Computed values

Crystal & Symmetry & Functional & Remark & Result \\
\hline
RuTa$_4$N$_5$ & P$\bar{6}$m2, No. 187 & GGA-PBEsol & - & unit cell volume (10 atoms) 106.0 Å³; volume per atom 10.60 Å³ \\
V$_2$Co & Fm$\bar{3}$m, No. 225 & optB88-vdW & - & unit cell volume (Z = 4) 170.0 Å³ \\
SnMgP$_2$ & I$\bar{4}$2d, No. 122 & MACE-MPA-0 (machine-learned potential) & - & unit cell volume 402.6 Å³; number of formula units Z 4 \\
B$_5$P$_3$Sb$_2$ & R3m, No. 160 & PET-OMat-S (machine-learned potential) & - & unit cell volume (hexagonal axes, 30 atoms) 430.1 Å³ \\
C15 V$_2$Ta & Fd$\bar{3}$m, No. 227 & HISS & - & unit cell volume 350.9 Å³; number of formula units Z 8; volume per atom 14.62 Å³ \\
Ti$_2$HfZrN$_4$ & C2/m, No. 12 & GGA-PBEsol & - & unit cell volume 167.6 Å³; number of formula units Z 2 \\
Li3Sb & Fm-3m & r²SCAN & - & unit cell volume 280.5 Å³; number of atoms in the cell 16 \\
PbCa$_4$TeSe$_4$ & I4/m, No. 87 & PET-OMAD-S (machine-learned potential) & - & unit cell volume 544.6 Å³; number of formula units Z 2; volume per atom 27.23 Å³ \\
AuCu$_7$ & P4/mmm, No. 123 & r²SCAN+rVV10 & - & unit cell volume (Z = 1) 96.72 Å³; volume per atom 12.09 Å³ \\
Ga$_2$Ni$_{21}$B$_6$ & Fm$\bar{3}$m, No. 225 & r²SCAN & - & unit cell volume 1116 Å³; number of atoms in the cell 116 \\
Nb$_4$Pb$_2$SrBa$_2$O$_{15}$ & P3m1, No. 156 & HSE06 & - & unit cell volume (24 atoms) 330.7 Å³ \\
Nb$_2$HfCaB$_8$ & Immm, No. 71 & PET-OMat-S (machine-learned potential) & - & unit cell volume 239.6 Å³; number of formula units Z 2 \\
ZnSiO3 & Ibam & MS1 & doubtful: a label or description may not fit the structure that was computed & unit cell volume (Z = 8) 564.6 Å³ \\
TiN & P-6m2 & HISS & - & unit cell volume (Z = 1) 19.14 Å³ \\
LiRu3Al4 & Pmmm & r²SCAN & - & unit cell volume (8 atoms) 107.4 Å³ \\
CrPt4Pd & Pmmm & r²SCAN & - & unit cell volume (Z = 1) 89.64 Å³ \\